Crystal, Space group, Method, r2SCAN superconducting critical temperature from the anisotropic Eliashberg equations [K]
rhombohedral MoTi7N8, "R3m, No. 160", anisotropic Eliashberg theory in r²SCAN, 12.5
hexagonal Mo4Zr4GeSiC6, "P-6m2, No. 187", anisotropic Eliashberg theory in r²SCAN, 23.6